First-principles data

r2SCAN with HSE06 band edges predicts that Cl on O's site in Ta2O3(TeO3)2 in P21/c (site 4e at 0.28 0.07 0.91, in the growth that favours it most) (remark: further charges may be stable) has a formation energy with Fermi level in mid gap of 0.38 eV. r2SCAN+rVV10 with HSE06 band edges gives a H interstitial in ordered CuAlTe1.5S0.5 in C2, #5 (under the most favorable growth conditions for the defect) a formation energy with Fermi level in mid gap of 1.27 eV. r2SCAN+rVV10 with HSE06 band edges gives I replacing Se in CsAs2Se3 in Pnma, #62 (4c site (0.09, 0.25, 0.59), most favorable growth conditions for this defect) a formation energy with Fermi level in mid gap of 1.09 eV. r2SCAN with HSE06 band edges gives F vacancy in orthorhombic BaF2 in Pnma (site 4c at 0.47 0.25 0.83, in the growth that favours it most) a formation energy with Fermi level in mid gap of -1.77 eV. r2SCAN with HSE06 band edges predicts that N replacing C in 2H-SiC (under the most favorable growth conditions for the defect) (remark: further charges may be stable) has a formation energy with Fermi level in mid gap of 0.42 eV. r2SCAN with HSE06 band edges predicts that Mg replacing Cu in CuBSeS in Cc, #9 (under the most favorable growth conditions for the defect) has a formation energy with Fermi level in mid gap of 1.82 eV. r2SCAN with HSE06 band edges predicts that F replacing Se in ordered Ba0.5Sr0.5ZnOSe in P3m1, #156 (Wyckoff 1a (0, 0, 0.7), at the chemical potential limit that most favors the defect) (remark: further charges may be stable) has a formation energy with Fermi level in mid gap of 1.36 eV. r2SCAN with HSE06 band edges predicts that a Ge interstitial in CaIrO3-type MgGeO3 (under the most favorable growth conditions for the defect) (remark: further charges may be stable) has a formation energy with Fermi level in mid gap of 4.59 eV. r2SCAN with HSE06 band edges predicts that a H interstitial in ZnTa2O6 in P4_2/mnm, #136 (under the most favorable growth conditions for the defect) has a formation energy with Fermi level in mid gap of 0.17 eV. r2SCAN with HSE06 band edges gives interstitial H in ScVO2(SeO3)2 in P21/c (in the growth that favours it most) a formation energy with Fermi level in mid gap of 0.46 eV. r2SCAN with HSE06 band edges predicts that Sc replacing Mg in rocksalt MgSe in Fm-3m, #225 (under the most favorable growth conditions for the defect) (remark: further charges may be stable) has a formation energy with Fermi level in mid gap of -0.75 eV. r2SCAN with HSE06 band edges gives Cl replacing O in orthorhombic La2TiO5 (4c site (0.26, 0.25, 0.38), most favorable growth conditions for this defect) a formation energy with Fermi level in mid gap of 0.18 eV.